Calculated properties

* LiZnGaF6 (P-31c): r²SCAN+U magnetic moment 0.00 μB per formula unit
* inverse Heusler Mn2CoSi: DFT-PBEsol total spin moment 3.00 μB per formula unit
* rhombohedral NaHoO2 (R-3m): DFT-PBEsol (remark: 4f moments left out) magnetic moment 0.00 μB/formula unit
* hexagonal PrNiP (P6_3/mmc): DFT-r2SCAN (remark: 4f moments left out) magnetic moment per formula unit 0.00 μB